First-principles data

## full-Heusler ScPd2Sn
DFT (r2SCAN) results
formation energy: -0.89 eV/atom